First-principles data

Crystal; Symmetry; Method; Formation energy [eV/atom]
RaPd2S4; P21/m, monoclinic; r2SCAN meta-GGA; -1.0